Computed values

compound  space group  method  remark  result
TiTaMoIr  F-43m, no. 216  PET-OMat-S (machine-learned potential)  -  conventional cell volume 254.3 Å³; number of atoms in the cell 16
KRbSn2O3  R-3m, no. 166  MACE-MPA-0 (machine-learned potential)  -  conventional cell volume (hexagonal axes) 500.0 Å³; number of atoms in the cell 21; volume per atom 23.81 Å³
diamond (carbon)  -  GFN1-xTB (tight binding)  -  conventional cell volume (8 atoms) 44.53 Å³
ZrSb  P213, no. 198  HSE03  -  conventional cell volume (8 atoms) 180.0 Å³
TaFe2Rh  P3m1, no. 156  r2SCAN meta-GGA  -  conventional cell volume (Z = 3) 168.5 Å³
lutetium tungstate (Lu2W3O12)  R-3c, no. 167  r2SCAN meta-GGA  -  conventional cell volume (hexagonal axes) 2147 Å³; number of atoms in the cell 102; volume per atom 21.05 Å³
NiPt2Pd  P4/mmm, no. 123  EAM (force field)  -  conventional cell volume (4 atoms) 54.74 Å³; volume per atom 13.69 Å³
Pd3Au  I4/mmm  r2SCAN meta-GGA  -  conventional cell volume 124.4 Å³; number of formula units Z 2
MgCoAs2O7  C2, no. 5  r2SCAN+U  -  conventional cell volume 261.1 Å³; number of atoms in the cell 22
Bi2Sn3Te6  R-3m  r2SCAN meta-GGA  -  conventional cell volume (hexagonal axes, Z = 3) 1130 Å³
RhCuAl2  P4/mmm, no. 123  DFT-LDA  -  conventional cell volume 50.71 Å³; number of atoms in the cell 4; volume per atom 12.68 Å³
In2Ga2NAs3  R3m, no. 160  DFT (PBE)  -  conventional cell volume (hexagonal axes, 24 atoms) 554.5 Å³
Pb3NiNb3SbO13  Cc, no. 9  r2SCAN meta-GGA  -  conventional cell volume (Z = 4) 1185 Å³
PaNi4InH  F-43m  r2SCAN meta-GGA  -  conventional cell volume (Z = 4) 360.6 Å³
RaAl2O4  P6322, no. 182  r2SCAN+rVV10  -  conventional cell volume (Z = 2) 214.1 Å³
YAu4CuGa2  P4/mmm, no. 123  r2SCAN meta-GGA  -  conventional cell volume (Z = 1) 142.1 Å³
Ag2CaO4  I41/a, no. 88  DFT (PBEsol)  -  conventional cell volume (28 atoms) 350.0 Å³
Sn2CGe  Pmm2  PET-OMAD-S (machine-learned potential)  doubtful: it relaxed to a cell whose proportions differ from the given one's by over 8%  conventional cell volume 86.92 Å³; number of atoms in the cell 4
Ta6CN2  P312, no. 149  r2SCAN meta-GGA  -  conventional cell volume (Z = 1) 121.2 Å³; volume per atom 13.46 Å³
NbZn2Al  P4/mmm, no. 123  r2SCAN meta-GGA  -  conventional cell volume (4 atoms) 60.08 Å³
CsCl-type ruthenium aluminide  -  AM05  -  conventional cell volume 26.30 Å³; number of atoms in the cell 2
Hf3Cr2C2N3  I4mm, no. 107  PET-OMat-S (machine-learned potential)  -  conventional cell volume (Z = 2) 221.2 Å³
Hf8Zn  I4/mmm, no. 139  DFT (PBEsol)  -  conventional cell volume (18 atoms) 370.6 Å³
Mn3Al5  Cmmm, no. 65  PET-OMat-S (machine-learned potential)  -  conventional cell volume 220.4 Å³; number of atoms in the cell 16